With r²SCAN+U, we obtain for K3CoO4 (I-42m) a unit cell volume (Z = 2) of 288.0 Å³. Calculations on hexagonal Ga4Pt4Eu (P63/mmc) with PBE+U yield a volume of the unit cell of 344.2 Å³ and a number of formula units Z of 2. With r²SCAN+rVV10, we obtain for Cs2CeHo2Se6 (C2/m) a volume of the conventional unit cell (22 atoms) of 755.9 Å³ and a volume per atom of 34.36 Å³. With r2SCAN, we obtain for tetragonal Zn6Cd4Mg2Ba3 (I4/mmm) a unit cell volume of 760.2 Å³ and a number of atoms in the cell of 30. Calculations on rhombohedral Ca3H2S2 (R-3m) with r2SCAN yield a volume of the conventional unit cell (hexagonal axes, 21 atoms) of 399.0 Å³ and a volume per atom of 19.00 Å³. Calculations on monoclinic CuBaB2O5 (C2) with r2SCAN yield a volume of the unit cell of 236.9 Å³ and a number of atoms in the cell of 18. With r2SCAN, we obtain for stannite ZnCu2GeS4 (I-42m) a volume of the unit cell of 296.3 Å³ and a number of atoms in the cell of 16. With r²SCAN+SOC, we obtain for cubic ordered W0.5Mo0.5 (Fd-3m) a cell volume of 252.5 Å³ and a number of atoms in the cell of 16. Calculations on GaBAs2 (R3m) with PET-MAD-S 1.6 (machine-learned potential) yield a cell volume (hexagonal axes, Z = 3) of 216.1 Å³ and a volume per atom of 18.01 Å³. Calculations on B2NP (P3m1) with PBEsol yield a unit cell volume of 34.77 Å³, a number of formula units Z of 1 and a volume per atom of 8.692 Å³. Calculations on orthorhombic Ge2Si (Imm2) with r2SCAN yield a cell volume of 261.6 Å³, a number of formula units Z of 4 and a volume per atom of 21.80 Å³. Calculations on Sn4SSe2Te (Pm) with rev-vdW-DF2 yield a conventional cell volume of 225.1 Å³ and a number of atoms in the cell of 8. With r2SCAN, we obtain for YGaAs2 (P-4m2) a unit-cell volume of 112.8 Å³, a number of formula units Z of 1 and a volume per atom of 28.21 Å³. Calculations on WGeSiO6 (P2) with MACE-MPA-0 (machine-learned potential) yield a unit cell volume (Z = 1) of 157.3 Å³ and a volume per atom of 17.47 Å³. Calculations on orthorhombic ZrBaTe3 (Pnma) with PET-OMAD-S (machine-learned potential) yield a unit cell volume of 643.3 Å³ and a number of formula units Z of 4. With PBEsol, we obtain for monoclinic SnZrGe4Si2O16 (Cm) a unit cell volume of 468.7 Å³, a number of formula units Z of 2 and a volume per atom of 9.764 Å³. With r2SCAN, we obtain for rhombohedral Al3BiO6 (R3) a conventional cell volume (hexagonal axes) of 299.5 Å³ and a number of formula units Z of 3. With PET-OMat-S (machine-learned potential), we obtain for PdAuIn2 (Immm) a unit cell volume (8 atoms) of 155.1 Å³. With MACE-MPA-0 (machine-learned potential), we obtain for Rb2Li2ThO4 (C2/m) a unit-cell volume of 301.2 Å³ and a number of formula units Z of 2. With r²SCAN+rVV10, we obtain for triclinic C24H16Cd2N14O6 (P-1) a unit-cell volume of 653.5 Å³ and a number of formula units Z of 1. With r²SCAN+D3(BJ), we obtain for cubic SnCdNaK (F-43m) a conventional cell volume (Z = 4) of 417.2 Å³. Calculations on Ga3InN2As2 (Pm) with MACE-MPA-0 (machine-learned potential) yield a conventional cell volume of 142.9 Å³ and a number of formula units Z of 1. With PBEsol, we obtain for tetragonal In3Y6O2 (I4/mmm) a cell volume V of 523.5 Å³ and a number of atoms in the cell of 22. Calculations on monoclinic Os2Zr2Si (C2/c) with PBE yield a unit-cell volume of 364.2 Å³ and a number of formula units Z of 4. With PBEsol, we obtain for L12 Pd3Lu a unit cell volume (Z = 1) of 64.29 Å³. Calculations on cubic GaGe (F-43m) with vdW-DF-cx yield a unit cell volume of 191.9 Å³, a number of atoms in the cell of 8 and a volume per atom of 23.99 Å³. With PBEsol, we obtain for rhombohedral PbSnAlNaO6 (R3) a cell volume V (hexagonal axes, 30 atoms) of 355.3 Å³. With PET-OMat-S (machine-learned potential), we obtain for hexagonal VGaC2 (P63mc) a cell volume V (Z = 2) of 98.09 Å³. Calculations on monoclinic Ga2Te3 (Cc) with PBE yield a volume of the conventional unit cell (Z = 4) of 659.0 Å³ and a volume per atom of 32.95 Å³. With r2SCAN, we obtain for SrCu5P3 (Cmcm) a cell volume V (Z = 4) of 542.9 Å³ and a volume per atom of 15.08 Å³. With PBEsol, we obtain for tetragonal AuSrGe3 (I4mm) a volume of the conventional unit cell of 212.5 Å³ and a number of atoms in the cell of 10. With PBEsol, we obtain for tetragonal ordered ScRh2In0.5Al0.5 (P4/mmm) a cell volume (8 atoms) of 122.3 Å³.